{"compound": "Cd2Au4Ca", "space_group": "I4/mmm", "method": "r²SCAN", "cell volume per atom [A^3/atom]": 20}
{"compound": "AgNbHf", "space_group": "I4mm", "method": "MACE-MPA-0 (machine-learned potential)", "cell volume per atom [A^3/atom]": 19}